We ran r²SCAN on V6CoAs (No. 200) and found that its elastic constant (C11) is 356 GPa, its elastic constant (C12) is 128 GPa and its elastic constant (C44) is 86.2 GPa.